DFT results

r2SCAN + SOC predicts that holes in Sn7GeO16 [Immm] has a thermopower S with 1e+18 carriers/cm³ at 600 K of 642 μV/K, a thermopower S with 1e+19 carriers/cm³ at 600 K of 444 μV/K, a thermopower S with 1e+20 carriers/cm³ at 600 K of 251 μV/K and a thermopower S with 1e+21 carriers/cm³ at 600 K of 85 μV/K.
r²SCAN predicts that La<sub>5</sub>CoSi<sub>2</sub> [Pbam, no. 55] has an ε<sub>2</sub> at 3 eV excluding the intraband (Drude) term of 13 and an ε<sub>2</sub> at 5 eV excluding the intraband (Drude) term of 7.6.
r²SCAN predicts that the (001) facet of AuAl [P2<sub>1</sub>/m, no. 11] (terminated by Al over Au) has an averaged surface energy E<sub>surf</sub> of 1.26 J m⁻² and a mean tensile surface stress averaged over in-plane directions of 0.6 N/m.
r2SCAN + SOC predicts that hole-type charge carriers in Y<sub>2</sub>Hf<sub>2</sub>O<sub>5</sub>S<sub>2</sub> [I4/mmm, no. 139] has a (S²σ/τ)_max at T = 300 K of 7.1 ×10¹⁰ W/(m K² s), a (S²σ/τ)_max at T = 600 K of 16 ×10¹⁰ W/(m K² s) and a (S²σ/τ)_max at T = 900 K of 24 ×10¹⁰ W/(m K² s).
r²SCAN predicts that the (210) facet of cubic perovskite SrNbO<sub>3</sub> (terminated by a half-occupied layer of SrO over NbO<sub>2</sub>) has a γ<sub>surf</sub> of 1.48 J m⁻².
r²SCAN predicts that ThAg2 [P6/mmm] has an electric field gradient V<sub>zz</sub> at Th of 41.7 ×10²¹ V/m², a η<sub>Q</sub>(Th) of 0.00, a size of the Th NMR quadrupolar coupling C<sub>Q</sub> of 3134 MHz, a frequency of the uppermost Th NQR line of 940 MHz, an electric field gradient V<sub>zz</sub> at Ag of 12.0 ×10²¹ V/m² and a η<sub>Q</sub>(Ag) of 0.00.
r2SCAN+U gives KNaFeO<sub>3</sub> [C2/c, no. 15] an average Bader volume per K atom of 18.2 Å3, an average Bader volume per Na atom of 8.2 Å3, an average Bader volume per Fe atom of 8.2 Å3 and an average Bader volume per O atom of 15.5 Å3.
r²SCAN predicts that CaAuAl<sub>4</sub> [Cmcm, no. 63] has a total DOS at the Fermi energy calculated with SOC of 0.24 per eV per atom.
r²SCAN predicts that ScMgIr<sub>4</sub> [F-43m, no. 216] has an ω<sub>p</sub> of 3.63 eV, a v<sub>F</sub>,rms of 3.16 ×10⁵ m/s and an electrical resistivity times electron MFP of 12.5 ×10⁻¹⁶ Ω m².
SevenNet-0 (machine-learned potential) predicts that Y<sub>5</sub>Ga [P4/mmm, no. 123] has a formation energy per atom of -0.21 eV atom⁻¹.
r²SCAN gives BaMg<sub>6</sub>Si<sub>2</sub>As<sub>2</sub> [R-3m, no. 166] a net magnetic moment μ of 0.00 μB/atom.
r2SCAN+rVV10 predicts that Sr<sub>2</sub>CuCl<sub>6</sub> [P2<sub>1</sub>/c, no. 14] (at 300 K) has a force from third-order IFCs as % of that from second-order IFCs at classical thermal displacements of 22, a percent of heat-carrying phonon scattering due to four-phonon processes of 15 and a coherence contribution to lattice thermal conductivity in percent of 25.
r²SCAN predicts that CaLaPd<sub>2</sub>Ge<sub>4</sub> [Amm2, no. 38] has a G of 30.6 GPa, a Young's modulus E of 82.2 GPa, a ν of 0.34, a density of 6.82 g/cc, a bulk modulus under hydrostatic loading of 85.0 GPa and an A<sub>U</sub> of 0.38.
r²SCAN gives the (011) facet of La<sub>3</sub>AlGe [Pmc2<sub>1</sub>, no. 26] a γ<sub>surf</sub> of 1.01 J m⁻².
r²SCAN predicts that Ti<sub>3</sub>CoPt [P2<sub>1</sub>/m, no. 11] has a DOS at the Fermi level of 0.66 per eV per atom.
rev-vdW-DF2 predicts that CaPbTl<sub>2</sub>Se<sub>2</sub>Br<sub>2</sub> [R3m, no. 160] has an effective mass of electrons of 0.53 mₑ.
r²SCAN predicts that Ti4FeZn3 [P4/mmm] has an occupation n_3d per Ti atom of 3.1, a band center ε_3d − E<sub>F</sub> of occupied Ti states of -1.66 eV, an occupation n_3d per Fe atom of 6.9, a band center ε_3d − E<sub>F</sub> of occupied Fe states of -2.12 eV, an occupation n_3d per Zn atom of 9.9 and a band center ε_3d − E<sub>F</sub> of occupied Zn states of -7.31 eV.
r2SCAN with HSE06 band edges predicts that O vacancy in H-type La2Si2O7 [P-1] (site 2i at 0.06 0.98 0.15, in the growth that favours it most) (remark: further charges may be stable) has an E<sub>form</sub> (E<sub>F</sub> at midgap) of 0.99 eV.
r2SCAN + SOC predicts that antiperovskite Co<sub>3</sub>GaN has a Co orbital magnetic moment (spin quantization axis along a) of 0.009 Bohr magnetons and a N orbital magnetic moment (spin quantization axis along a) of 0.003 Bohr magnetons.
HSE06 predicts that an O-on-S substitution in orthorhombic GeS has a (0/2-) charge transition level above the VBM of 1.66 eV and a (0/2-) charge transition level below the CBM of 0.03 eV.
r²SCAN predicts that the 119Sn Mössbauer spectrum of Zr2Pd9Sn [P4/mmm] has a Sn Mössbauer shift δ (w.r.t. CaSnO<sub>3</sub> or SnO<sub>2</sub>) of 1.72 mm/s, a Sn Mössbauer ΔE<sub>Q</sub> of -0.12 mm/s, an electric field gradient V<sub>zz</sub> at Sn of 1.40 ×10²¹ V/m² and a η<sub>Q</sub>(Sn) of 0.00.
r2SCAN + SOC predicts that Hf3Fe8Zn [R3m] has a μ₀M_spin of 1.07 T.
HSE06 gives KPb<sub>2</sub>Br<sub>5</sub> [I4/mcm, no. 140] a calculated band-gap energy of 3.78 eV. In experiments on KPb2Br5 (monoclinic, P21/c), the band gap is 4.12 eV.
PBEsol predicts that BaCaRuGaO<sub>6</sub> [F-43m, no. 216] (remark: not the ground state) has a formation energy per atom of -2.03 eV atom⁻¹.
r²SCAN gives BaPtSn2Si [I4mm] an ε<sub>2</sub> at 3 eV excluding the intraband (Drude) term of 16 and an ε<sub>2</sub> at 5 eV excluding the intraband (Drude) term of 6.4.
HSE06 predicts that CaMg<sub>3</sub>As<sub>2</sub>N<sub>6</sub> [P1, no. 1] has a calculated band-gap energy of 3.92 eV.
r²SCAN predicts that Ba<sub>2</sub>YNbO<sub>6</sub> [C2/m, no. 12] has an effective mass of electrons of 0.82 mₑ.
r²SCAN predicts that MnSn3 [P-1] has a formation energy per atom of 0.10 eV atom⁻¹.
rev-vdW-DF2 gives ordered AlP<sub>0.8</sub>Sb<sub>0.2</sub> [I-4, no. 82] a m<sub>h</sub>* (harmonic average over directions) of 0.334 mₑ.
r²SCAN gives ordered Sr<sub>0.25</sub>Ca<sub>0.75</sub>O [Pm-3m, no. 221] an electron density-of-states effective mass of 1.3 mₑ, a N<sub>c</sub> at 300 K of 3.8e+19 per cm³, a splitting between the lowest and second-lowest conduction bands of 0.00 eV, a hole effective mass m<sub>p</sub>* of 1.3 mₑ, a DOS effective mass m*<sub>DOS</sub> (holes) of 4.5 mₑ and an effective density of states at the valence band edge at 300 K of 2.4e+20 per cm³.
r²SCAN gives Co<sub>2</sub>ZnGa [P4/mmm, no. 123] a size of the Zn NMR quadrupolar coupling C<sub>Q</sub> of 5.33 MHz, a frequency of the uppermost Zn NQR line of 1.60 MHz, an electric field gradient V<sub>zz</sub> at Ga of 0.41 ×10²¹ V/m², a η<sub>Q</sub>(Ga) of 0.00, a size of the Ga NMR quadrupolar coupling C<sub>Q</sub> of 1.69 MHz and a frequency of the uppermost Ga NQR line of 0.845 MHz.
r²SCAN predicts that Tl<sub>2</sub>BaP<sub>4</sub>O<sub>12</sub> [I-4, no. 82] has a B/G of 2.23, a longitudinal acoustic velocity of 3.02 km s⁻¹, a shear wave velocity of 1.60 km s⁻¹, an average sound speed v<sub>avg</sub> of 1.79 km s⁻¹, a Debye temperature (Θ<sub>D</sub>) of 209 K and a κ<sub>ph</sub>,min of 0.53 W m⁻¹ K⁻¹.